Q: What does HSE06 give for a H interstitial in 4H-SiC (remark: shallow levels aren't counted)?
A: The maximum stable charge is 1 e and the lowest stable net charge is -1 e.

Task: estimate the HSE06 result for the Nb–F complex (Nb_{Zr}–F_{O}) in baddeleyite (ZrO2) (remark: shallow levels aren't counted).
Answer: maximum stable charge 2 e and lowest stable net charge 0 e

Task: estimate the HSE06 result for the vacancy–Mg complex (V_{N}–Mg_{Ga}) in wurtzite GaN (space group No. 186) (remark: shallow levels aren't counted).
Answer: maximum stable charge 2 e and lowest stable net charge 0 e

Q: What does HSE06 give for the vacancy–Cu complex (V_{O}–Cu_{Zn}) in zincite (ZnO) (remark: shallow levels aren't counted)?
A: The maximum stable charge is 2 e and the lowest stable net charge is -1 e.

Q: What does HSE06 give for the H–Hf complex (H_{i}–Hf_{Al}) in wurtzite AlN (remark: shallow levels aren't counted)?
A: The maximum stable charge is 2 e and the lowest stable net charge is -1 e.

Q: What does HSE06 give for N on O's site next to Sn on In's site in InGaZnO4 (space group P2/m) (an ordered alloy) (remark: N_O–Sn_In(+5) may not be converged; shallow levels aren't counted)?
A: The maximum stable charge is 5 e.

Q: What does HSE06 give for O vacancy in cubic Y2O3 (space group Ia-3) (remark: shallow levels aren't counted)?
A: The maximum stable charge is 2 e and the lowest stable net charge is -1 e.

Q: What does HSE06 give for B substituting for Ge in alpha-quartz GeO2 (remark: the host may rearrange around B_Ge(+1); shallow levels aren't counted)?
A: The maximum stable charge is 1 e.

Q: What does HSE06 give for a P-vacancy complex (V_{Ge}–P_{Ge}) in diamond-cubic Ge (remark: shallow levels aren't counted)?
A: The maximum stable charge is 0 e and the lowest stable net charge is -3 e.

Q: What does HSE06 give for the Si–In complex (Si_{Hf}–In_{Hf}) in m-HfO2 (remark: the host may rearrange around In_Hf–Si_Hf(+2); shallow levels aren't counted)?
A: The maximum stable charge is 2 e.

Q: What does HSE06 give for La on Al's site next to interstitial O in α-Al2O3 (space group R-3c) (remark: shallow levels aren't counted)?
A: The maximum stable charge is 2 e and the lowest stable net charge is -2 e.

Task: estimate the HSE06 result for Li substituting for Ga in β-Ga2O3 (space group No. 12) (remark: shallow levels aren't counted).
Answer: maximum stable charge 1 e and lowest stable net charge -2 e